RhLaCa2Sr in #123; r2SCAN; B0 31 GPa
Rb2PdN2O4Cl2 in #64; r2SCAN; B0 16 GPa
BiGeF7 in #4; r2SCAN; B0 42 GPa
Au5Mn2 in #12; r2SCAN; B0 137 GPa